DFT results

Calculations on Au1 Ca2 Sn2 (space group C2/m) with DFT (r2SCAN) yield a lightness (L*) of 76, a color coordinate a* of 2, a CIELAB b* of -3 and a CIELAB chroma C* of 3.
Calculations on As6 Ca3 Sc1 Zr2 (space group C2/m) with DFT (r2SCAN) yield a lightness (L*) of 70, a color coordinate a* of -2, a CIELAB b* of 18 and a CIELAB chroma C* of 18.
With DFT (r2SCAN), we obtain for Au3 La2 Rh1 (space group Pmm2) a lightness (L*) of 76, a color coordinate a* of -1, a CIELAB b* of 3 and a CIELAB chroma C* of 3.
Calculations on Au1 Ca2 Pt3 Zn4 (space group P4̄m2) with DFT (r2SCAN) yield a lightness (L*) of 84, a color coordinate a* of -4, a CIELAB b* of 6 and a CIELAB chroma C* of 7.
Calculations on CaV2B6 (space group Immm) with DFT (r2SCAN) yield a lightness (L*) of 75, a color coordinate a* of 2, a CIELAB b* of 3 and a CIELAB chroma C* of 4.
With DFT (r2SCAN), we obtain for Ag1 Cu2 Mg8 (space group C2/m) a lightness (L*) of 93, a color coordinate a* of -1, a CIELAB b* of 0.00 and a CIELAB chroma C* of 1.
Calculations on YNi6Si4 (space group P-6m2) with DFT (r2SCAN) yield a lightness (L*) of 75, a color coordinate a* of -1, a CIELAB b* of 6 and a CIELAB chroma C* of 6.